Computed values

compound, symmetry, case, theory, defect emission peak energy [eV], defect capture barrier Eb (classical) [eV]
HgMg3S4, P-43m, Bi_{S} center, "r2SCAN, against HSE06's band edges", 1.64, 1.40